First-principles data

BaRuSbO6 [P312, no. 149] by r2SCAN meta-GGA => volume 15.5 Å³/atom
CsBr2 [C2/m] by r2SCAN meta-GGA => lowest optical phonon at the zone centre (negative if imaginary) 16.87 cm⁻¹
In4Sn3O12 [P1, no. 1], at T = 600 K by r2SCAN meta-GGA => frequency below which heat is carried in 100 nm grains (50%) 55 cm-1, frequency below which heat is carried in 100 nm grains (90%) 234 cm-1
ordered SrSe0.25S0.75 [C2/m, no. 12] by r²SCAN+rVV10 with HSE06 band edges => p type limit above valence band -0.37 eV, n type limit below conduction band -1.43 eV
Ba2SrBi2 [P-3m1, no. 164] by r²SCAN+rVV10 => rms displacement along one axis at 0 K (Ba) 0.044 Å, rms displacement along one axis at 0 K (Sr) 0.054 Å, rms displacement along one axis at 0 K (Bi) 0.039 Å
CoCu [R-3m, no. 166] by r2SCAN meta-GGA => interband ε2 (0.5 eV) 75, interband ε2 (0.75 eV) 45, interband ε2 (1 eV) 36, interband ε2 (1.25 eV) 20, interband ε2 (1.5 eV) 18, interband ε2 (2 eV) 18
Cr3Fe4 [I4/mmm, no. 139] by r2SCAN meta-GGA => energy of formation 0.16 eV/atom
CrMn3Rh12 [P4/mmm, no. 123] by r2SCAN meta-GGA => energy of formation -0.20 eV/atom